{"compound": "Ca2IrRhSb2", "space_group": "Ibam", "method": "r2SCAN meta-GGA", "cell volume V [Å³]": 544.6, "number of atoms in the cell": 24, "volume per atom [Å³]": 22.69}